formula & space group & system & method & Seebeck coefficient at 300 K and a carrier concentration of 1e+18 cm⁻³ [uV/K] & Seebeck coefficient at 300 K and a carrier concentration of 1e+19 cm⁻³ [uV/K] & Seebeck coefficient at 300 K and a carrier concentration of 1e+20 cm⁻³ [uV/K] & Seebeck coefficient at 300 K and a carrier concentration of 1e+21 cm⁻³ [uV/K] \\
\hline
tantalum(V) oxide & Cm, No. 8 & holes & HSE06 with spin–orbit coupling & 703 & 505 & 310 & 136 \\